Calculated properties

* Ba<sub>2</sub>TeSe<sub>4</sub> (#11): r2SCAN+rVV10 volume 32 Å³/atom
* VRbBr<sub>6</sub> (#12): PET-OMat-S (machine-learned potential) lowest optical phonon at the zone centre (negative if imaginary) 21.66 cm⁻¹
* PtAgCsF<sub>6</sub> (#149): PET-MAD-S 1.6+D3(BJ) (machine-learned potential) volume 21 Å³/atom
* Sn<sub>4</sub>CaTe<sub>5</sub> (#71): r2SCAN+rVV10 field gradient Vzz (Ca) -0.187 ×10²¹ V/m², field gradient's asymmetry (Ca) 0.48, quadrupole coupling size (Ca) 0.185 MHz, highest NQR line (Ca) 0.039 MHz